First-principles data

compound  space group  system  functional  result
MgCu2As2  I4/mmm, No. 139  -  r2SCAN  calculated band gap 0.00 eV
CuSbS2  Pnma  -  r2SCAN+rVV10  quadrupole coupling size (Sb) 175 MHz; highest NQR line (Sb) 51.1 MHz
BaY2Si2O7F2  P-1, No. 2  -  r2SCAN  vibrational free energy (50 K) 74 meV/atom; vibrational free energy (100 K) 73 meV/atom; vibrational free energy (200 K) 63 meV/atom; vibrational free energy (298 K) 47 meV/atom; vibrational free energy (600 K) -37 meV/atom; vibrational free energy (1000 K) -203 meV/atom
HoVO4  I41/amd  holes  r2SCAN with spin–orbit coupling  Seebeck coefficient at 600 K (doping 1e+18 per cm³) 824 μV/K; Seebeck coefficient at 600 K (doping 1e+19 per cm³) 626 μV/K; Seebeck coefficient at 600 K (doping 1e+20 per cm³) 428 μV/K; Seebeck coefficient at 600 K (doping 1e+21 per cm³) 239 μV/K